Calculated properties

When conduction-band electrons in Sr4SnSe5 (space group #79) is calculated with r²SCAN + SOC, the Seebeck coefficient S at T = 900 K and doping concentration 1e+18 cm⁻³ is -703 uV/K, the Seebeck coefficient S at T = 900 K and doping concentration 1e+19 cm⁻³ is -505 uV/K, the Seebeck coefficient S at T = 900 K and doping concentration 1e+20 cm⁻³ is -306 uV/K and the Seebeck coefficient S at T = 900 K and doping concentration 1e+21 cm⁻³ is -103 uV/K. When conduction-band electrons in LiBaP (space group #194) is calculated with r²SCAN + SOC, the Seebeck coefficient S at T = 900 K and doping concentration 1e+18 cm⁻³ is -693 uV/K, the Seebeck coefficient S at T = 900 K and doping concentration 1e+19 cm⁻³ is -497 uV/K, the Seebeck coefficient S at T = 900 K and doping concentration 1e+20 cm⁻³ is -302 uV/K and the Seebeck coefficient S at T = 900 K and doping concentration 1e+21 cm⁻³ is -135 uV/K. We ran r²SCAN + SOC on hole transport in ordered Ge0.125Si0.875 (space group #215) (remark: The undoped crystal's own electrons and holes change the coefficient by 10 μV/K or more up to 10¹⁸ per cm³ at 600 K and up to 10¹⁹ at 900 K, and the second set's often at heavier doping and lower temperature too. Those values hang on the gap, and on giving electrons and holes the same relaxation time. r2SCAN usually makes a gap too narrow. HSE06 gives these bands a gap of 0.94 eV) and found that its Seebeck coefficient S at T = 900 K and doping concentration 1e+18 cm⁻³ is 223 uV/K, its Seebeck coefficient S at T = 900 K and doping concentration 1e+19 cm⁻³ is 418 uV/K, its Seebeck coefficient S at T = 900 K and doping concentration 1e+20 cm⁻³ is 258 uV/K and its Seebeck coefficient S at T = 900 K and doping concentration 1e+21 cm⁻³ is 97 uV/K. When conduction-band electrons in WMoSe3S (space group #187) is calculated with HSE06 + SOC, the Seebeck coefficient S at T = 900 K and doping concentration 1e+18 cm⁻³ is -440 uV/K, the Seebeck coefficient S at T = 900 K and doping concentration 1e+19 cm⁻³ is -333 uV/K and the Seebeck coefficient S at T = 900 K and doping concentration 1e+20 cm⁻³ is -146 uV/K. We ran HSE06 + SOC on conduction-band electrons in Sr3Ge2N2 (space group #11) and found that its Seebeck coefficient S at T = 900 K and doping concentration 1e+18 cm⁻³ is -8 uV/K, its Seebeck coefficient S at T = 900 K and doping concentration 1e+19 cm⁻³ is -8 uV/K, its Seebeck coefficient S at T = 900 K and doping concentration 1e+20 cm⁻³ is -8 uV/K and its Seebeck coefficient S at T = 900 K and doping concentration 1e+21 cm⁻³ is -4 uV/K. When conduction-band electrons in Mg2TiSnO6 (space group #146) is calculated with r²SCAN + SOC, the Seebeck coefficient S at T = 900 K and doping concentration 1e+18 cm⁻³ is -795 uV/K, the Seebeck coefficient S at T = 900 K and doping concentration 1e+19 cm⁻³ is -597 uV/K, the Seebeck coefficient S at T = 900 K and doping concentration 1e+20 cm⁻³ is -399 uV/K and the Seebeck coefficient S at T = 900 K and doping concentration 1e+21 cm⁻³ is -203 uV/K. When hole transport in strontium niobium oxynitride (space group #46) is calculated with HSE06 + SOC, the Seebeck coefficient S at T = 900 K and doping concentration 1e+18 cm⁻³ is 777 uV/K, the Seebeck coefficient S at T = 900 K and doping concentration 1e+19 cm⁻³ is 578 uV/K, the Seebeck coefficient S at T = 900 K and doping concentration 1e+20 cm⁻³ is 380 uV/K and the Seebeck coefficient S at T = 900 K and doping concentration 1e+21 cm⁻³ is 182 uV/K. We ran HSE06 + SOC on holes in TaCl4 (space group C2/m) (remark: The holes are so heavy that they may hop rather than move in bands, which the calculation assumes) and found that its Seebeck coefficient S at T = 900 K and doping concentration 1e+18 cm⁻³ is 776 uV/K, its Seebeck coefficient S at T = 900 K and doping concentration 1e+19 cm⁻³ is 578 uV/K, its Seebeck coefficient S at T = 900 K and doping concentration 1e+20 cm⁻³ is 378 uV/K and its Seebeck coefficient S at T = 900 K and doping concentration 1e+21 cm⁻³ is 170 uV/K. When hole transport in aluminium niobate (space group #13) is calculated with HSE06 + SOC, the Seebeck coefficient S at T = 900 K and doping concentration 1e+18 cm⁻³ is 844 uV/K, the Seebeck coefficient S at T = 900 K and doping concentration 1e+19 cm⁻³ is 646 uV/K, the Seebeck coefficient S at T = 900 K and doping concentration 1e+20 cm⁻³ is 448 uV/K and the Seebeck coefficient S at T = 900 K and doping concentration 1e+21 cm⁻³ is 254 uV/K. When conduction-band electrons in silver sulphide (space group #63) is calculated with HSE06 + SOC, the Seebeck coefficient S at T = 900 K and doping concentration 1e+18 cm⁻³ is -576 uV/K, the Seebeck coefficient S at T = 900 K and doping concentration 1e+19 cm⁻³ is -381 uV/K, the Seebeck coefficient S at T = 900 K and doping concentration 1e+20 cm⁻³ is -205 uV/K and the Seebeck coefficient S at T = 900 K and doping concentration 1e+21 cm⁻³ is -103 uV/K. When holes in BaZnAsF (space group P4/nmm) is calculated with r²SCAN + SOC (remark: The undoped crystal's own electrons and holes change the coefficient by 10 μV/K or more up to 10¹⁸ per cm³ at 600 K and up to 10¹⁹ at 900 K, and the second set's often at heavier doping and lower temperature too. Those values, of which some even have their sign reversed, hang on the gap, and on giving electrons and holes the same relaxation time. r2SCAN usually makes a gap too narrow. HSE06 gives these bands a gap of 0.91 eV), the Seebeck coefficient S at T = 900 K and doping concentration 1e+18 cm⁻³ is -98 uV/K, the Seebeck coefficient S at T = 900 K and doping concentration 1e+19 cm⁻³ is 270 uV/K, the Seebeck coefficient S at T = 900 K and doping concentration 1e+20 cm⁻³ is 273 uV/K and the Seebeck coefficient S at T = 900 K and doping concentration 1e+21 cm⁻³ is 104 uV/K. When hole transport in Ag2BeSnS4 (space group #82) is calculated with HSE06 + SOC, the Seebeck coefficient S at T = 900 K and doping concentration 1e+18 cm⁻³ is 797 uV/K, the Seebeck coefficient S at T = 900 K and doping concentration 1e+19 cm⁻³ is 598 uV/K, the Seebeck coefficient S at T = 900 K and doping concentration 1e+20 cm⁻³ is 400 uV/K and the Seebeck coefficient S at T = 900 K and doping concentration 1e+21 cm⁻³ is 204 uV/K.